Simulation summary

DFT (r2SCAN) run on cubic perovskite BaNpO3 finished: unit-cell volume (Z = 1) = 87.20 Å³, volume per atom = 17.44 Å³